r2SCAN predicts that barium iridium boride (BaIrB₂) [Amm2] has a total spin moment of 0.00 μB/formula unit.
PBEsol predicts that thorium tin boride (Th₅Sn₃B) [P6₃/mcm] has a total spin moment of 0.00 μB/formula unit.
r2SCAN predicts that Fe₇Al intermetallic [I4/mmm] has a total spin moment of 17.6 μB/formula unit.
LDA predicts that nickel platinum fluoride (NiPtF₆) [R3̄] has a total spin moment of 2.0 μB/formula unit.
PBEsol+SOC predicts that FeGa4 [P4/mmm] (remark: other calculations of this phase find no net moment) has a total spin moment of 1.44 μB/formula unit.
MS2 gives cadmium manganese iodide (Cd₂MnI₆) [P3̄1m] (remark: other calculations of this phase find no net moment) a total spin moment of 5.00 μB/formula unit.
r2SCAN gives BiTi8O7 [Cmmm] (remark: the magnetic order is undecided) a total spin moment of 0.89 μB/formula unit.
PBEsol gives strontium niobium oxide (Sr₇Nb₅O₁₈) [P2₁/c] a total spin moment of 0.00 μB/formula unit.
r2SCAN gives scandium nickel phosphide (ScNiP) [P6̄m2] a total spin moment of 0.00 μB/formula unit.
r2SCAN+rVV10 gives BeSiSb₂ [I4̄2d] a total spin moment of 0.00 μB/formula unit.
r2SCAN gives Mn₄OsPd₂₇ intermetallic [Pm3̄m] (remark: the magnetic order is undecided) a total spin moment of 0.94 μB/formula unit.
r2SCAN predicts that YZrGe [I4/mmm] has a total spin moment of 0.74 μB/formula unit.